First-principles data

r2SCAN run on NaMg2IO6 (Pnnm) finished: V_zz(Na) = -3.84 ×10²¹ V/m², η_Q(Na) = 0.15, modulus of the sodium nuclear quadrupole coupling e²Qq/h = 9.67 MHz, highest Na NQR frequency = 4.85 MHz, V_zz(Mg) = -0.94 ×10²¹ V/m², η_Q(Mg) = 0.22
r²SCAN with spin–orbit coupling run on Nb3 S5 (P1), p-type conduction (remark: The undoped crystal's own electrons and holes change the coefficient by 10 μV/K or more up to 10²⁰ per cm³ at 300 K, up to 10²⁰ at 600 K and up to 10²¹ at 900 K, and the second set's often at heavier doping and lower temperature too. Those values hang on the overlap, and on giving electrons and holes the same relaxation time. r2SCAN can close a real gap. HSE06 gives these bands no gap) finished: thermopower at 900 K for a doping level of 1e+18 cm⁻³ = 50 uV/K, thermopower at 900 K for a doping level of 1e+19 cm⁻³ = 51 uV/K, thermopower at 900 K for a doping level of 1e+20 cm⁻³ = 63 uV/K, thermopower at 900 K for a doping level of 1e+21 cm⁻³ = 85 uV/K
PET-OMat-S (machine-learned potential) run on Al2 Ni1 Pt1 Ti2 (P-6m2) finished: minimum optical phonon frequency ω_min at the Γ point (imaginary modes negative) = 73.58 cm^-1
r2SCAN run on Mg1 Zr5 (P-62m) finished: DOS at the Fermi level = 0.79 per eV per atom
r2SCAN run on barium chlorapatite (Ba5(PO4)3Cl) finished: static relative permittivity = 10.1
r2SCAN run on Cu1 F6 Sn1 (I4/m) (remark: doubtful: it includes the strain energy of another functional's geometry) finished: E_f = -2.35 eV per atom
r2SCAN run on CoAlSi (P21/m) finished: mean atoms-in-molecules (AIM) charge on Co = -1.79 e, mean atoms-in-molecules (AIM) charge on Al = 1.88 e, mean atoms-in-molecules (AIM) charge on Si = -0.10 e
r2SCAN run on (10-10) Au1 In1 Tm1 surface (P-62m), top layer half a plane of Au1 In1 Tm1, then In finished: work function φ = 4.08 eV
r²SCAN shifted to the HSE06 gap run on LiTa2SbO8 (Cmmm) finished: photon energy hν at the 1 per micron onset of direct absorption = 4.77 eV, calculated onset energy in excess of the band gap E_g = 0.70 eV, photon energy hν at the 10 per micron onset of direct absorption = 5.91 eV, direct optical absorption coefficient α at λ = 589 nm = 0.00 per μm, η_max of an ideal 0.5 μm thick solar cell (direct transitions only) = 0.0 %
r2SCAN run on Ba1 Ge3 Ni1 (I4mm) finished: modulus of the nickel nuclear quadrupole coupling e²Qq/h = 7.84 MHz, highest Ni NQR frequency = 3.92 MHz
r²SCAN+U run on calcite-type vanadium(III) borate finished: E_f = -2.64 eV per atom
r²SCAN shifted to the HSE06 gap run on Cs2 O12 Pu3 Y1 (C2/m) finished: RI (long-wavelength limit) = 2.14, electronic contribution to the dielectric constant = 4.59, real part of the complex refractive index at 589 nm = 2.40, long-wavelength refractive-index anisotropy = 0.196, birefringence at 589 nm = 0.552, photon energy hν at the 1 per micron onset of direct absorption = 2.30 eV
r2SCAN run on Fe1 Si1 Zr4 (P4/mcc) finished: resistivity × MFP, worst axis = 37.3 ×10⁻¹⁶ Ω m², spin polarization of the current = 8 %
PET-MAD-S 1.6 (machine-learned potential) run on TiMoCN (P-3m1) finished: minimum optical phonon frequency ω_min at the Γ point (imaginary modes negative) = 123.2 cm^-1
r2SCAN run on Fe3Sb (Fm-3m) finished: mean atoms-in-molecules (AIM) charge on Fe = 0.09 e, mean atoms-in-molecules (AIM) charge on Sb = -0.26 e
r²SCAN+U run on Co1 Fe1 O12 V4 (P1) finished: ΔE_hull = 12 meV per atom, ρ_calc = 3.49 g/cc